At the r²SCAN level, orthorhombic MnFeCuGe2 (No. 51) shows a magnetic moment at the Mn site of 2.78 Bohr magnetons and a magnetic moment at the Fe site of 2.32 Bohr magnetons.
At the r²SCAN+rVV10 level, CsYCuBr6 (P1) shows a magnetic moment at the Cu site of 0.50 Bohr magnetons.
According to r²SCAN, hexagonal NbCrGe (No. 189) has a magnetic moment at the Nb site of -0.41 Bohr magnetons and a magnetic moment at the Cr site of 2.68 Bohr magnetons.
According to r²SCAN+rVV10, orthorhombic RbCdPuTe3 (No. 63) has a magnetic moment at the Pu site of 5.00 Bohr magnetons.
At the r²SCAN level, trigonal PuMgBe2H8 (No. 147) shows a magnetic moment at the Pu site of 4.96 Bohr magnetons.
According to r²SCAN, PuNb2O8 (C2/m) has a magnetic moment at the Pu site of 1.64 Bohr magnetons.
According to r²SCAN+U+rVV10, monoclinic CsMgVI6 (No. 5) has a magnetic moment at the V site of 2.01 Bohr magnetons.
At the r²SCAN+U level, RbCeBr3 (Pnma) shows a magnetic moment at the Ce site of 1.39 Bohr magnetons.